Task: estimate the r²SCAN result for TiGeSi (C2/c, No. 15).
Answer: electron phonon coupling lambda 0.32, three lowest branches share of lambda 22 %, superconducting temperature 0.00 K, superconducting temperature anisotropic 0.00 K, Sommerfeld coefficient with phonon enhancement 3.4 mJ/(K² mol of formula units) and states of both spins at Fermi level 0.36 per eV per atom

Q: What does PBEsol + spin-orbit coupling give for SnPdMg (F-43m, No. 216)?
A: The electron phonon coupling lambda is 0.32, the three lowest branches share of lambda is 56 %, the superconducting temperature is 0.00 K, the superconducting temperature anisotropic is 0.00 K, the Sommerfeld coefficient with phonon enhancement is 4.0 mJ/(K² mol of formula units) and the states of both spins at Fermi level is 0.43 per eV per atom.

Q: What does r²SCAN give for TiZrN2 (P4/mmm, No. 123)?
A: The electron phonon coupling lambda is 1.05, the three lowest branches share of lambda is 60 %, the superconducting temperature is 17 K, the superconducting temperature anisotropic is 18 K, the superconducting temperature by McMillan's formula is 18 K and the superconducting temperature by Allen and Dynes formula is 19 K.

Q: What does r²SCAN give for Sc2GeAs (Cmcm)?
A: The electron phonon coupling lambda is 0.27, the three lowest branches share of lambda is 31 %, the superconducting temperature is 0.00 K, the superconducting temperature anisotropic is 0.00 K, the Sommerfeld coefficient with phonon enhancement is 3.8 mJ/(K² mol of formula units) and the states of both spins at Fermi level is 0.32 per eV per atom.

Q: What does r²SCAN give for Zr6N5 (C2/m, No. 12)?
A: The electron phonon coupling lambda is 0.58, the three lowest branches share of lambda is 14 %, the superconducting temperature is 4.3 K, the superconducting temperature anisotropic is 4.6 K, the superconducting temperature by McMillan's formula is 4.9 K and the superconducting temperature by Allen and Dynes formula is 5.0 K.

Task: estimate the PBEsol result for Pt3Ni4 (Immm, No. 71).
Answer: electron phonon coupling lambda (carriers by spin, minority) 0.38 and transport electron phonon coupling (carriers by spin, minority) 0.44

Q: What does PBEsol + spin-orbit coupling give for La3Sn7 (Cmmm)?
A: The electron phonon coupling lambda is 0.63, the three lowest branches share of lambda is 20 %, the superconducting temperature is 1.9 K, the superconducting temperature anisotropic is 2.0 K, the superconducting temperature by McMillan's formula is 2.1 K and the superconducting temperature by Allen and Dynes formula is 2.1 K.

Q: What does r²SCAN give for In8IrLa2 (P4/mmm, No. 123)?
A: The electron phonon coupling lambda is 0.39, the three lowest branches share of lambda is 17 %, the superconducting temperature is 0.14 K, the superconducting temperature anisotropic is 0.16 K, the superconducting temperature by McMillan's formula is 0.16 K and the superconducting temperature by Allen and Dynes formula is 0.16 K.

Q: What does r²SCAN give for SnCo3Ge2 (P6/mmm, No. 191)?
A: The electron phonon coupling lambda is 0.25, the three lowest branches share of lambda is 29 %, the superconducting temperature is 0.00 K, the superconducting temperature anisotropic is 0.00 K, the Sommerfeld coefficient with phonon enhancement is 5.7 mJ/(K² mol of formula units) and the states of both spins at Fermi level is 0.32 per eV per atom.

Task: estimate the r²SCAN result for Mg2LaSb2 (P-3m1, No. 164).
Answer: electron phonon coupling lambda 0.44, three lowest branches share of lambda 58 %, superconducting temperature 0.33 K, superconducting temperature anisotropic 0.36 K, superconducting temperature by McMillan's formula 0.38 K and superconducting temperature by Allen and Dynes formula 0.39 K

Q: What does PBEsol give for Co4FeMn3 (P4/mmm, No. 123)?
A: The electron phonon coupling lambda (carriers by spin, minority) is 0.11 and the transport electron phonon coupling (carriers by spin, minority) is 0.10.

Task: estimate the r²SCAN result for Zn2Au2Pd (R-3m, No. 166).
Answer: electron phonon coupling lambda 0.31, three lowest branches share of lambda 56 %, superconducting temperature 0.00 K, superconducting temperature anisotropic 0.00 K, Sommerfeld coefficient with phonon enhancement 3.1 mJ/(K² mol of formula units) and states of both spins at Fermi level 0.20 per eV per atom